Simulation summary

crystal; space group; theory; spin polarisation of current [%]
CoRh3Ga2; P4/mmm; r2SCAN meta-GGA; 46
CaMn3V4O12; C2/m; r2SCAN+U; 100
U2MnRb2S6; #12; r2SCAN+rVV10; 100
OsNiBa2O6; #164; r2SCAN+U; 62
AmCuBr6; #12; r2SCAN+U+rVV10; 100
Pu3PbK3S8; #166; r2SCAN+rVV10; 56
CoSrO3; #166; r2SCAN+U; 81
CrCs2Cl4; #139; r2SCAN+U+rVV10; 100
U2MgRb2Se6; #12; r2SCAN+rVV10; 100
CuCo2Fe3P6O24; #1; r2SCAN+U; 100